When Co4Rh in I4/m is calculated with DFT-r2SCAN, the on-site magnetic moment m_Co is 2.12 μB and the on-site magnetic moment m_Rh is 0.91 μB.
We ran DFT-HSE06 on trigonal Mg₂ZnAs₂ in No. 156 and found that its lattice constant a is 4.153 Å, its length of lattice vector c is 6.716 Å, its mass density is 4.368 g cm⁻³, its ⟨d_NN⟩ is 2.611 Å and its mean separation ⟨d⟩ between zinc and its 7 closest neighbors is 2.762 Å.
We ran rVV10 on tetragonal carbon dioxide in No. 136 and found that its frequency of the lowest Γ-point optical mode (negative values denote imaginary frequencies) is 101.2 cm^-1.
When In2NBi in P3m1 (on the lattice of In2NSb) is calculated with HLE17, the density of electronic states g(E) within roughly 0.2 eV on either side of the Fermi level is 0.389 states/eV per atom.
When trigonal Ba₃Cr₂NbO₉ in No. 164 is calculated with r²SCAN+U, the Ba 5d partial density of states at the Fermi level per eV per Ba atom is 0.015, the Cr 3d partial density of states at the Fermi level per eV per Cr atom is 0.39, the Nb 4d partial density of states at the Fermi level per eV per Nb atom is 0.005 and the O 2p partial density of states at the Fermi level per eV per O atom is 0.072.
We ran DFT-HSE06 on orthorhombic La₃BiAs₂ in No. 71 and found that its volume per atom is 31.8 Å³ per atom.
When hexagonal Sc₄InGeN₂ in No. 187 is calculated with DFT-r2SCAN, the Ge 4s orbital occupancy per atom is 1.5, the band center ε_4s − E_F of occupied Ge states is -8.39 eV, the Ge 4p orbital occupancy per atom is 2.9, the band center ε_4p − E_F of occupied Ge states is -2.52 eV, the N 2p orbital occupancy per atom is 4.2 and the band center ε_2p − E_F of occupied N states is -4.19 eV.
We ran r²SCAN+U on monoclinic Ca₃CoMnO₆ in No. 15 and found that its mass density is 4.32 g cm⁻³.
We ran r²SCAN+rVV10 on orthorhombic AlH₂Cl₃ in No. 63 and found that its DOS effective mass m_d* of the conduction band is 1.6 mₑ, its effective density of states in the conduction band at 300 K is 5.2e+19 cm⁻³, its energy difference between the first and second conduction bands is 0.76 eV, its m_h* is 3.7 mₑ, its hole density-of-states effective mass is 4.9 mₑ and its effective density of states in the valence band at 300 K is 2.7e+20 cm⁻³.
We ran HSE06, on the structure from r²SCAN+U on Li2HfMoO6 in R3 and found that its ε_∞ (HSE06) is 4.71.
When interstitial H in Mg2CdZn2Te5 in I-4m2 is calculated with DFT-HSE06, the (−/+) CTL above the VBM is 1.14 eV and the (−/+) CTL below the CBM is 1.19 eV.
When trigonal Ca₂MgTe₃ in No. 164 is calculated with r²SCAN+rVV10, the bulk modulus K is 45 GPa.
When interstitial H in Ca2(Se2O5)(SeO3) in P-1 (in the growth that favours it most) is calculated with r²SCAN with HSE06 band edges, the charge-state +1 formation energy (E_F at the VB maximum) is -1.83 eV, the charge-state 0 formation energy (E_F at the VB maximum) is 1.40 eV and the charge-state -1 formation energy (E_F at the VB maximum) is 4.39 eV.
When triclinic SrCaSn₄O₁₀ in No. 1 is calculated with MACE-MPA-0 (machine-learned potential), the heat of formation is -2.12 eV atom⁻¹.
When C9H21AuBr5P in Cc is calculated with DFT-HSE06, the theoretical minimum vertical gap between the valence and conduction bands is 2.74 eV, the theoretical SOC-corrected band gap is 2.67 eV and the theoretical direct band gap with SOC is 2.69 eV.
When orthorhombic SrYAgTe₃ in No. 62 is calculated with r²SCAN+rVV10, the E above hull is 0.0 meV/atom, the cohesive energy per atom is 4.26 eV atom⁻¹, the mass density is 5.95 g cm⁻³ and the formation energy E_f calculated with spin–orbit coupling (SOC) is -1.423 eV atom⁻¹.
When a (10-10) slab of trigonal Y₉In₃N₂ in No. 164 (outermost layer a half layer of YIn, subsurface 2 Y) is calculated with DFT-r2SCAN, the surface energy σ is 1.16 J/m².
When Ca2SnS4 in Cmmm (at 300 K) is calculated with r²SCAN+rVV10, the lattice thermal conductivity κ_L is 6.4 W/(m K), the κ_lat without phonon-isotope scattering is 6.5 W/(m K), the polycrystalline lattice thermal conductivity (100 nm grain size) is 4.2 W/(m K), the thermal diffusivity α (lattice only) is 4.2 mm²/s, the constant-volume volumetric heat capacity ρc_v is 1.52 MJ/(m³ K) and the heat-capacity-weighted phonon–phonon linewidth in per cent of frequency is 1.5.
We ran PBEsol+D3 on rhombohedral InAl₄P₅ in No. 160 (P = 4.5 GPa) and found that its theoretical E_gap is 0.78 eV.
When triclinic ScSeS in No. 2 (at 300 kelvin) is calculated with DFT-r2SCAN, the cutoff frequency for 50% of the phonon heat transport is 59 cm^-1 and the cutoff frequency for 90% of the phonon heat transport is 200 cm^-1.
When LiF (100)/BaZrO₃ (100) is calculated with r²SCAN+rVV10 with HSE06 band edges, the valence band offset ΔE_v (positive if lower in BaZrO₃) is -3.37 eV and the conduction band offset ΔE_c (positive if lower in BaZrO₃) is 3.80 eV.
We ran r²SCAN+U on CuBO₂ delafossite and found that its theoretical minimum vertical gap between the valence and conduction bands is 2.82 eV.
When hexagonal diindium trisulfide in No. 169 (at 300 kelvin) is calculated with r²SCAN+rVV10, the median MFP of heat-carrying phonons is 75 nm, the median v_g of heat-carrying phonons is 1.7 km s⁻¹ and the median heat-carrier lifetime is 38 ps.
When tetragonal MgPd₃Ga₂ in No. 123 is calculated with DFT-r2SCAN, the imaginary dielectric function ε_2 (interband only) at 0.5 eV is 48, the imaginary dielectric function ε_2 (interband only) at 0.75 eV is 36, the imaginary dielectric function ε_2 (interband only) at 1 eV is 26, the imaginary dielectric function ε_2 (interband only) at 1.25 eV is 11, the imaginary dielectric function ε_2 (interband only) at 1.5 eV is 6.2 and the imaginary dielectric function ε_2 (interband only) at 2 eV is 4.4.